| compound | space group | system | theory | result |
|---|---|---|---|---|
| Ni4ScP2 | P42/mnm | wavelength: 633, thickness: 10 | PBEsol | minimum plasma energy over polarizations 2.63 eV; ratio of the second-largest to the largest principal plasma energy 0.76; optical reflectivity at a wavelength of 633 nm 54 %; LSPR quality factor −ε′/ε″ (λ = 633 nm) 0.31; L* 73; a* 5 |
| Sn3YTe4 | Pm-3m | - | r²SCAN | minimum plasma energy over polarizations 3.99 eV; flat-surface absorptance averaged over the solar spectrum 41 %; LSPR quality factor −ε′/ε″ (λ = 532 nm) 0.75; optical reflectivity at a wavelength of 532 nm 70 %; light transmittance τv of a layer of thickness 10 nm under daylight illumination 15 % |
| Al2Th2C3 | C2/m | wavelength: 633, thickness: 10 | r²SCAN | minimum plasma energy over polarizations 1.33 eV; optical reflectivity at a wavelength of 633 nm 48 %; LSPR quality factor −ε′/ε″ (λ = 633 nm) 0.00; L* 72; a* 2; b* component in CIE L*a*b* color space 2 |
| Ga6Pt2Pd | P-3m1 | wavelength: 633, thickness: 10 | PBEsol | minimum plasma energy over polarizations 7.45 eV; optical reflectivity at a wavelength of 633 nm 77 %; LSPR quality factor −ε′/ε″ (λ = 633 nm) 1.70; L* 84; a* 5; b* component in CIE L*a*b* color space 22 |
| double perovskite ReMgBa2O6 | - | - | r²SCAN | minimum plasma energy over polarizations 1.44 eV; flat-surface absorptance averaged over the solar spectrum 81 %; light transmittance τv of a layer of thickness 200 nm under daylight illumination 64 %; optical reflectivity at a wavelength of 633 nm 13 %; LSPR quality factor −ε′/ε″ (λ = 633 nm) 0.00; reflectance difference between polarizations at 633 nm 0 points |
| Li2Sb | Pmmn | - | r²SCAN | minimum plasma energy over polarizations 0.78 eV; flat-surface absorptance averaged over the solar spectrum 55 %; LSPR quality factor −ε′/ε″ (λ = 555 nm) 0.00; optical reflectivity at a wavelength of 555 nm 47 %; reflectance difference between polarizations at 555 nm 70 points |
| CaTh2S3 | I4/mmm | - | r2SCAN+rVV10 | minimum plasma energy over polarizations 2.44 eV; flat-surface absorptance averaged over the solar spectrum 41 %; LSPR quality factor −ε′/ε″ (λ = 1064 nm) 0.17; optical reflectivity at a wavelength of 1064 nm 75 %; light transmittance τv of a layer of thickness 10 nm under daylight illumination 63 %; reflectance difference between polarizations at 1064 nm 20 points |
| Na4BaTe2 | R-3m | - | r2SCAN+rVV10 | minimum plasma energy over polarizations 0.24 eV; flat-surface absorptance averaged over the solar spectrum 68 %; LSPR quality factor −ε′/ε″ (λ = 1550 nm) 1.66; optical reflectivity at a wavelength of 1550 nm 64 %; light transmittance τv of a layer of thickness 10 nm under daylight illumination 60 %; reflectance difference between polarizations at 1550 nm 59 points |
| AuRhTh2 | P21/m | wavelength: 633, thickness: 10 | r²SCAN | minimum plasma energy over polarizations 3.92 eV; ratio of the second-largest to the largest principal plasma energy 0.97; optical reflectivity at a wavelength of 633 nm 57 %; LSPR quality factor −ε′/ε″ (λ = 633 nm) 0.28; L* 77; a* 2 |
| AuRb2 | Fm-3m | - | r²SCAN | minimum plasma energy over polarizations 1.88 eV; flat-surface absorptance averaged over the solar spectrum 64 %; LSPR quality factor −ε′/ε″ (λ = 633 nm) 0.66; optical reflectivity at a wavelength of 633 nm 50 %; light transmittance τv of a layer of thickness 10 nm under daylight illumination 82 % |
| Ba4PtGa2 | P-3m1 | wavelength: 633, thickness: 10 | r²SCAN | minimum plasma energy over polarizations 1.84 eV; optical reflectivity at a wavelength of 633 nm 46 %; LSPR quality factor −ε′/ε″ (λ = 633 nm) 0.23; L* 71; a* -2; b* component in CIE L*a*b* color space 12 |
| ZnCu3Mg2 | R-3m | wavelength: 633, thickness: 10 | PBE | minimum plasma energy over polarizations 7.18 eV; optical reflectivity at a wavelength of 633 nm 77 %; LSPR quality factor −ε′/ε″ (λ = 633 nm) 1.48; L* 87; a* 3; b* component in CIE L*a*b* color space 11 |
| Ba4NiAu | Pmc21 | wavelength: 633, thickness: 10 | PBEsol | minimum plasma energy over polarizations 1.83 eV; ratio of the second-largest to the largest principal plasma energy 0.87; optical reflectivity at a wavelength of 633 nm 55 %; LSPR quality factor −ε′/ε″ (λ = 633 nm) 0.37; L* 79; a* -1 |
| ZrScN2 | R-3m | - | r²SCAN | minimum plasma energy over polarizations 6.32 eV; flat-surface absorptance averaged over the solar spectrum 30 %; LSPR quality factor −ε′/ε″ (λ = 633 nm) 4.15; optical reflectivity at a wavelength of 633 nm 83 %; visible light transmittance of a 10 nm thick film 90 % |
| BaRh2P2 | I4/mmm | wavelength: 633, thickness: 10 | r2SCAN+rVV10 | minimum plasma energy over polarizations 3.79 eV; optical reflectivity at a wavelength of 633 nm 41 %; LSPR quality factor −ε′/ε″ (λ = 633 nm) 0.00; L* 66; a* 3; b* component in CIE L*a*b* color space 2 |
| InCaSe | P4/nmm | - | r2SCAN+rVV10 | minimum plasma energy over polarizations 1.72 eV; flat-surface absorptance averaged over the solar spectrum 45 %; LSPR quality factor −ε′/ε″ (λ = 633 nm) 0.50; optical reflectivity at a wavelength of 633 nm 59 %; light transmittance τv of a layer of thickness 10 nm under daylight illumination 74 %; reflectance difference between polarizations at 633 nm 49 points |
| In3Sr | Pm-3m | wavelength: 532, thickness: 10 | PBEsol | minimum plasma energy over polarizations 6.70 eV; optical reflectivity at a wavelength of 532 nm 84 %; LSPR quality factor −ε′/ε″ (λ = 532 nm) 2.32; L* 93; a* -2; b* component in CIE L*a*b* color space 4 |
| Ag3Cs2BH4 | R3m | - | r2SCAN+rVV10 | minimum plasma energy over polarizations 0.53 eV; flat-surface absorptance averaged over the solar spectrum 66 %; LSPR quality factor −ε′/ε″ (λ = 633 nm) 0.27; optical reflectivity at a wavelength of 633 nm 41 %; light transmittance τv of a layer of thickness 10 nm under daylight illumination 71 %; reflectance difference between polarizations at 633 nm 39 points |
| MgCa | Pm-3m | wavelength: 633, thickness: 10 | r²SCAN | minimum plasma energy over polarizations 6.01 eV; lowest plasmon energy 10.19 eV; bandwidth of hyperbolic dispersion 0.00 eV |
| BaPtSb | P63/mmc | - | r2SCAN+rVV10 | minimum plasma energy over polarizations 1.14 eV; flat-surface absorptance averaged over the solar spectrum 50 %; LSPR quality factor −ε′/ε″ (λ = 1064 nm) 0.00; optical reflectivity at a wavelength of 1064 nm 50 %; light transmittance τv of a layer of thickness 10 nm under daylight illumination 55 %; reflectance difference between polarizations at 1064 nm 27 points |
| MgAgSb | F-43m | - | r²SCAN | minimum plasma energy over polarizations 2.48 eV; flat-surface absorptance averaged over the solar spectrum 57 %; LSPR quality factor −ε′/ε″ (λ = 250 nm) 0.90; optical reflectivity at a wavelength of 250 nm 61 %; light transmittance τv of a layer of thickness 10 nm under daylight illumination 27 % |
| Al2HgCa2 | I4/mmm | wavelength: 532, thickness: 10 | PBEsol | minimum plasma energy over polarizations 3.55 eV; optical reflectivity at a wavelength of 532 nm 75 %; LSPR quality factor −ε′/ε″ (λ = 532 nm) 2.42; L* 90; a* 0.00; b* component in CIE L*a*b* color space 10 |
| PtSbS | P213 | wavelength: 950, thickness: 200 | r²SCAN | minimum plasma energy over polarizations 2.65 eV; optical reflectivity at a wavelength of 950 nm 52 %; LSPR quality factor −ε′/ε″ (λ = 950 nm) 0.22; L* 69; a* -5; b* component in CIE L*a*b* color space -2 |
| PdCsH4 | Cmcm | wavelength: 633, thickness: 10 | r2SCAN+rVV10 | minimum plasma energy over polarizations 0.17 eV; photon-energy span of the optically clear window above the lowest-lying plasmon mode 1.61 eV; optical reflectivity at a wavelength of 633 nm 35 %; LSPR quality factor −ε′/ε″ (λ = 633 nm) 0.00; L* 53; a* 19 |
| AcTeSe | P4/nmm | wavelength: 1064, thickness: 10 | r²SCAN | minimum plasma energy over polarizations 0.65 eV; ratio of the second-largest to the largest principal plasma energy 1; photon-energy span of the optically clear window above the lowest-lying plasmon mode 0.56 eV; optical reflectivity at a wavelength of 1064 nm 71 %; LSPR quality factor −ε′/ε″ (λ = 1064 nm) 6.45; L* 61 |
| Y3ZnC | Cmcm | wavelength: 532, thickness: 10 | PBEsol | minimum plasma energy over polarizations 1.70 eV; ratio of the second-largest to the largest principal plasma energy 0.73; optical reflectivity at a wavelength of 532 nm 43 %; LSPR quality factor −ε′/ε″ (λ = 532 nm) 0.01; L* 72; a* 2 |
| AlAu2Ti2 | I4/mmm | wavelength: 300, thickness: 10 | PBEsol | minimum plasma energy over polarizations 2.54 eV; ratio of the second-largest to the largest principal plasma energy 1; optical reflectivity at a wavelength of 300 nm 51 %; LSPR quality factor −ε′/ε″ (λ = 300 nm) 0.38; L* 85; a* 0.00 |
| SrPtP | P63/mmc | - | r2SCAN+rVV10 | minimum plasma energy over polarizations 1.24 eV; flat-surface absorptance averaged over the solar spectrum 45 %; LSPR quality factor −ε′/ε″ (λ = 633 nm) 1.11; optical reflectivity at a wavelength of 633 nm 61 % |
| AuPdCs2 | P-3m1 | - | r2SCAN+rVV10 | minimum plasma energy over polarizations 0.58 eV; flat-surface absorptance averaged over the solar spectrum 65 %; LSPR quality factor −ε′/ε″ (λ = 1064 nm) 0.00; optical reflectivity at a wavelength of 1064 nm 38 %; light transmittance τv of a layer of thickness 10 nm under daylight illumination 69 %; reflectance difference between polarizations at 1064 nm 45 points |
| AuSr | Pnma | wavelength: 633, thickness: 10 | PBEsol | minimum plasma energy over polarizations 3.07 eV; ratio of the second-largest to the largest principal plasma energy 0.90; optical reflectivity at a wavelength of 633 nm 61 %; LSPR quality factor −ε′/ε″ (λ = 633 nm) 0.78; L* 75; a* 6 |
| Ir4ZnB3 | Pmmm | wavelength: 633, thickness: 10 | PBEsol | minimum plasma energy over polarizations 4.70 eV; optical reflectivity at a wavelength of 633 nm 47 %; LSPR quality factor −ε′/ε″ (λ = 633 nm) 0.00; L* 73; a* 0.00; b* component in CIE L*a*b* color space 2 |
| Al3GaPt2 | Pn-3m | - | r2SCAN+rVV10 | minimum plasma energy over polarizations 7.98 eV; flat-surface absorptance averaged over the solar spectrum 19 %; ⟨σ_abs⟩/V over the 400–700 nm band for a small sphere in H₂O 41.7 μm² per μm³ |